Computed values

r2SCANh run on cubic calcium dichloride [Fm-3m] finished: theoretical lowest direct band-gap energy E_dir = 6.160 eV [measured: CaCl2 (Pnnm): band gap = 10.5 eV (single crystal, XPS and quantum yield)]
HSE06@PBE run on orthorhombic In3P2As [Imm2] finished: theoretical lowest direct band-gap energy E_dir = 1.091 eV
GW (G0W0 from PBE) run on rhombohedral sodium indium sulfide (NaInS2) [R-3m] finished: theoretical lowest direct band-gap energy E_dir = 3.159 eV
DFT (PBEsol) run on trigonal Al3InP2As2 [P3m1] finished: theoretical lowest direct band-gap energy E_dir = 0.946 eV